DFT results

Compound, Symmetry, Method, Remark, Result
AgTiCo6C2, P4/mmm, DFT-PBEsol, another spin order may be lower, net moment per formula unit 1.49 μB
NaBa2Th2Os6Si6, I4/mmm, DFT (r2SCAN), -, net moment 0.00 μB/formula unit
MnPSe4, P-1, DFT (LDA), another spin order may be lower, net magnetic moment 2.16 μB/formula unit
cubic lanthanum cobaltite, -, DFT-PBE, other calculations of this phase find no net moment, total magnetization per formula unit 1.35 μB
TaMo2TcS8, Cmcm, HSE06+D3, -, total magnetic moment 0.00 μB per formula unit
CrRhNi6, P4/mmm, DFT (r2SCAN), another spin order may be lower, magnetic moment 3.99 μB per formula unit
V6RhSn, Pm-3, DFT (r2SCAN), -, total spin moment 0.00 μB/formula unit
Cr4PtGaS8, F-43m, DFT (LDA), another spin order may be lower, net moment per formula unit 10.96 μB
K3ZnNp2O9, P-3m1, DFT (r2SCAN), -, net moment 0.00 μB/formula unit
CrMoF6, R-3, r2SCAN+U, -, total magnetic moment per formula unit 0.00 μB
SrSn3S4, R-3m, r2SCAN+rVV10, -, total magnetization per formula unit 0.00 μB
CuHg2TeO6, C2/m, r2SCAN+U, -, magnetic moment 0.00 μB per formula unit
Fe8SiO12, P21/m, r2SCAN+U, -, magnetic moment 0.00 μB per formula unit
Co2PdNi2, R-3m, DFT (r2SCAN), another spin order may be lower, magnetic moment per formula unit 5.54 μB
Gd2Si2O7 (gadolinium pyrosilicate), Fd-3m, DFT (r2SCAN), -, net moment per formula unit 0.00 μB
Sr3Nb4O12, Im-3, DFT (r2SCAN), -, net magnetic moment 0.00 μB/formula unit
Y6CN2, C2/m, r2SCAN+rVV10, -, total magnetization per formula unit 0.00 μB
FePt2Ni, P2/m, DFT (r2SCAN), another spin order may be lower, total spin moment 4.60 μB per formula unit
RaAg2Si2, I4/mmm, DFT (r2SCAN), -, total magnetic moment 0.00 μB per formula unit
Y2Sc2Rh, C2/c, DFT (r2SCAN), -, magnetic moment per formula unit 0.97 μB
Sc4Te5S, C2/m, r2SCAN+rVV10, -, net moment 0.00 μB/formula unit
Sc6Co3In2Ga, Cmmm, hybrid DFT (HSE06), another spin order may be lower, total spin moment per formula unit 3.58 μB
B2O3NH3, P1, DFT (r2SCAN), -, net moment 0.00 μB/formula unit
Be2GeSiN4, Pc, r2SCAN+rVV10, -, total magnetic moment per formula unit 0.00 μB